When trigonal ZrTiNb [P3m1, no. 156] is calculated with DFT-r2SCAN, the unit-cell volume is 58.77 Å³ and the number of formula units Z is 1.
When NaScW2O8 [I-4] is calculated with DFT-r2SCAN, the unit-cell volume (Z = 2) is 278.7 Å³ and the volume per atom is 11.61 Å³.